First-principles data

1. B3BiS6 (space group R3): HSE06+D3 net magnetic moment 0.00 μB per formula unit
2. FLa2N (space group I41/amd): r2SCAN meta-GGA net magnetic moment 0.00 μB per formula unit
3. Br6CuInRb2 (space group Fm-3m): HSEsol net magnetic moment 0.00 μB per formula unit
4. Ni2O3 (space group Cmcm): r2SCAN meta-GGA (remark: another spin order may be lower) net magnetic moment 2.00 μB per formula unit
5. AlCoPt2 (space group P4/mmm): optPBE-vdW (remark: other calculations of this phase find no net moment) net magnetic moment 1.82 μB per formula unit
6. BaTiSe3 (space group Pnma): r2SCAN+rVV10 net magnetic moment 0.00 μB per formula unit
7. BaCu2O10PtSr2Y2 (space group Cm): r2SCAN+rVV10 net magnetic moment 0.00 μB per formula unit
8. L21 Co2FeGa: PBE+D3 net magnetic moment 5.01 μB per formula unit
9. Ba2FeSbO6 (space group Fm-3m): r2SCAN+U net magnetic moment 0.00 μB per formula unit
10. Al2S5Zn2 (space group C2): r2SCAN+rVV10 net magnetic moment 0.00 μB per formula unit
11. IrBe2 (space group Cmcm): r2SCAN+rVV10 net magnetic moment 0.00 μB per formula unit
12. CoO6PbRu (space group P312): HSE06 hybrid DFT net magnetic moment 1.25 μB per formula unit